Simulation summary

1. monoclinic Y$_{2}$Si$_{2}$O$_{7}$(110)/rhombohedral RbHoS$_{2}$(0001): r2SCAN+rVV10 separation work 0.174 J m⁻², smallest cross-interface atomic separation 3.00 angstrom, interface dipole (ID) 0.430 eV
2. monoclinic yttria (C2/m): HSE06 calculated smallest direct gap 5.82 eV, calculated E$_{g}$^SOC 5.60 eV [experiment: Y2O3 (cubic, Ia-3): band gap 5.6 eV]
3. HfGe2 on InAlAs2(001): r2SCAN interfacial energy -0.156 J m⁻²
4. intermetallic Mg$_{2}$Pt$_{9}$Cu (P4/mmm): r2SCAN abs(C$_{Q}$) for Cu 0.833 MHz, position of the highest-frequency peak in the copper NQR spectrum 0.416 MHz
5. Ba2Mn3Bi2O2 (I4/mmm): r2SCAN principal component of the electric field gradient at the barium site 0.72 ×10²¹ V/m², η$_{Q}$(Ba) 0.36, abs(C$_{Q}$) for Ba 4.09 MHz, position of the highest-frequency peak in the barium NQR spectrum 2.09 MHz, principal component of the electric field gradient at the bismuth site 7.73 ×10²¹ V/m², η$_{Q}$(Bi) 0.13
6. intermetallic WFe$_{2}$Ni (P4/mmm): r2SCAN mass per unit volume 12.4 g/cm^3
7. lithium cadmium molybdenum fluoride Li$_{2}$CdMoF$_{8}$ (C2/m): r2SCAN+U electron eff. mass (3° off the (100) normal) 24 mₑ, b-axis electron effective mass 25 mₑ
8. strontium platinum phosphide SrPtP$_{6}$ (C2/m): LDA (remark: doubtful: it includes the strain energy of another functional's geometry) E$_{form}$ -0.46 eV atom⁻¹
9. ordered Cd$_{0.75}$Hg$_{0.25}$Te (R3m), uniaxial strain ∥ [1$\bar{1}$00]: +2.25%: PBEsol (remark: doubtful: differences from other cells or methods may come from unequal k-meshes, smearings or other settings) lowest ω$_{opt}$(Γ) (< 0 if imaginary) 19.82 cm⁻¹
10. intermetallic ZrFeRhAl (F$\bar{4}$3m): r2SCAN root-mean-square displacement of Zr along one axis at 298 K 0.056 angstrom, root-mean-square displacement of Fe along one axis at 298 K 0.064 angstrom, root-mean-square displacement of Rh along one axis at 298 K 0.059 angstrom, root-mean-square displacement of Al along one axis at 298 K 0.069 angstrom
11. intermetallic Zr$_{3}$Mn$_{8}$Zn (P3m1): r2SCAN (remark: metallic, and in good metals electrons carry most of the heat) B/G 1.30, longitudinal sound velocity 4.82 km/s, transverse speed of sound 2.97 km/s, average sound speed v$_{avg}$ 3.27 km/s, Debye temp. 387 K, κ$_{min}$ 0.94 W/mK
12. intermetallic Y$_{5}$Mg$_{4}$Hf (P4/mmm): r2SCAN mean atomic volume 27.6 Å^3/atom